DFT results

With HSE, we obtain for K3LuO6 (space group R32) an average volume per atom of 33 Å3/atom.